Task: estimate the r2SCAN result for Pt$_{4}$CoAl$_{5}$ (P4/mmm).
Answer: unit cell volume 138.6 Å³ and number of formula units Z 1

Task: estimate the r2SCAN result for AsSeI (P2$_{1}$/c).
Answer: conventional cell volume (12 atoms) 392.8 Å³

Task: estimate the r2SCAN result for Sr$_{2}$AgAu$_{4}$Sn$_{3}$ (P$\bar{4}$m2).
Answer: cell volume (10 atoms) 246.0 Å³ and volume per atom 24.60 Å³

Q: What does PBEsol give for CsNbSe$_{3}$ (Pm$\bar{3}$m)?
A: The unit-cell volume (Z = 1) is 132.6 Å³.